DFT results

crystal  symmetry  case  method  remark  result
trigonal Cu3PO4(0001)  No. 164  terminated by 3 O, with 3 Cu beneath, from the bulk band edges  HSE06  -  surface electron affinity 3.91 eV
orthorhombic Na2S2O6·2H2O(001)  No. 62  terminated by 2 H, with O beneath, from the bulk band edges  HSE06  -  surface electron affinity 0.95 eV
rhombohedral RbLuS2(0001)  No. 166  terminated by half a plane of Rb, with S beneath, from the bulk band edges  HSE06  The ionisation energy lies outside the usual range, so it may be wrong  surface electron affinity -1.31 eV
Ba3CaBi2O9  P-3m1  (0001) surface, ending in half a plane of Ca over Ba, from the bulk band edges  HSE06  -  surface electron affinity 2.97 eV
SrZn2As2  -  (100) film, about 8 Å thick (on the ordered crystal's own axes), with P for the outermost As  SG4  -  electron affinity 3.30 eV
MgSn2O3  Pmmn  sheet, 1 layer  r2SCAN+D3(BJ)  -  surface electron affinity 2.53 eV
Ge7Si9  P1  (120) surface, ending in Ge4Si4 over Ge3Si5, from the bulk band edges  r²SCAN  -  surface electron affinity 4.26 eV
tetragonal AgTaF6(102)  No. 132  F-terminated, with F and F beneath, from the bulk band edges  HSE06  -  surface electron affinity 3.48 eV